Calculated properties

According to MACE-MPA-0 (machine-learned potential), Hf4WRu intermetallic (space group P4/mmm) has a bulk modulus B of 137 GPa.

At the r2SCAN level, Ca3Zn2In3 (space group Cmcm) shows a Bader partial charge averaged over Ca sites of 1.36 e, a Bader partial charge averaged over Zn sites of -0.65 e and a Bader partial charge averaged over In sites of -0.92 e.

At the r2SCAN level, VO(AsO4) (space group Pnma) shows a conduction-band effective mass of 6.00 mₑ.

At the r²SCAN+rVV10, with independent particles level, CdAl4Sb4S (space group Cm) (gap: own, wavelength: 633, pitch: 285, height: 316) shows a real part of the film's complex refractive index at 633 nm of 3.72 and an extinction coefficient κ of the film at a wavelength of 633 nm of 0.13.

According to HSE06, ScAgAl intermetallic (space group Amm2) has an average volume per atom of 19.0 Å^3/atom.

At the r2SCAN level, Tl2Pb7 (space group P-31m) shows an average volume per atom of 31.0 Å^3/atom.

At the r²SCAN+U level, the cobalt 2p3/2 core state in cobalt platinum oxide CoPtO2 (space group R-3m) shows a core-electron binding energy (CEBE) measured from the Fermi level of 780.87 eV.

At the r²SCAN+rVV10 level, the cesium zinc scandium sulfide CsZnScS3 (space group Cmcm) shows a maximum acousto-optic figure of merit M2 for longitudinal waves of 18.76 10⁻¹⁵ s³/kg, a maximum Brillouin figure of merit n⁷p²/(ρv) of 534.8 10⁻⁹ m² s/kg, a pressure dependence of the mean index of refraction d⟨n⟩/dP of 21.82 10⁻³ per GPa and a maximum stress-optic coefficient of 11.23 per TPa.

According to r²SCAN with spin–orbit coupling, MnNiRh14 intermetallic (space group P4/mmm) has an orbital magnetic moment of nickel with spins along c of 0.063 Bohr magnetons and a m_orb(Ni) for M ∥ a of 0.056 Bohr magnetons.

According to r2SCAN, Cs2Cu2P6O18·8H2O (space group P-1) has an electron DOS mass mde of 6.2 mₑ, a 300 K effective density of conduction-band states NC of 3.8e+20 cm⁻³, an energy offset of the next same-spin conduction band of 0.02 eV, a separation between the spin-up and spin-down conduction band minima of 3.10 eV, a hole DOS effective mass of 11 mₑ and an effective density of states in the valence band at 300 K of 9.3e+20 cm⁻³.

According to r²SCAN with HSE06 band edges, a magnesium interstitial in schafarzikite-type MgSb2O4 (in the growth that favours it most) (remark: further charges may be stable) has an E_form at the VBM (q = +2) of 0.39 eV and an E_form at the VBM (q = +1) of 2.34 eV.

At the HSE06 level, a scandium-on-molybdenum antisite defect in scandium molybdenum oxide Sc2Mo3O12 (space group Pbcn) (site 8d at 0.14 0.4 0.38) (remark: further charges may be stable) shows an E(2+/0) - E_VBM of 2.18 eV, an E_CBM - E(2+/0) of 2.96 eV, an acceptor ionization energy (0/−) of 3.01 eV, an E_CBM - E(0/−) of 2.13 eV, an E(−/3−) - E_VBM of 3.26 eV and an E_CBM - E(−/3−) of 1.88 eV.

According to r²SCAN with HSE06 band edges, a lithium atom occupying a strontium lattice site in strontium lanthanum gallium oxide Sr2LaGaO5 (space group Fmmm) (site 8g at 0.17 0 0, in the growth that favours it most) has a defect formation energy at mid-gap of -0.18 eV.

At the HSE06 level, Sr2Bi2Se5 (space group P-3m1) shows an electronic part of the relative permittivity (εel) of 8.84, a RI of 2.97, an optical birefringence of 0.552, a sub-bandgap reflectance of 0.247 and an electronic dipole polarizability of 46.1 Å³ per formula unit.

At the MACE-MPA-0 (machine-learned potential) level, AuGaGeSe4 (space group I-4) shows an average volume per atom of 25.9 Å^3/atom.

According to r²SCAN+rVV10, the (105) surface of Ra2MgO3 (space group Immm) has a surface IP of 2.88 eV.